According to DFT (r2SCAN), Ta2CuP (space group P21/m) has a conventional cell volume (8 atoms) of 115.8 Å³. At the r2SCAN+rVV10 level, trigonal SrCaAg₂Bi₂ (space group P3m1, No. 156) shows a cell volume of 164.9 Å³ and a number of atoms in the cell of 6. At the PET-OMAD-S (machine-learned potential) level, monoclinic Hf₂TiTe₃H₆ (space group Cm, No. 8) shows a unit cell volume of 306.1 Å³ and a number of formula units Z of 2. At the DFT (r2SCAN) level, monoclinic TiIn₂Ge (space group P2₁, No. 4) shows a cell volume (Z = 10) of 886.8 Å³.